{"formula": "Ti2O2Te", "sg": "C2", "xc": "r2SCAN+U", "heat of formation [eV/atom]": -2.15}
{"formula": "Y3Au4In2", "sg": "Amm2", "xc": "DFT-r2SCAN", "heat of formation [eV/atom]": -0.87}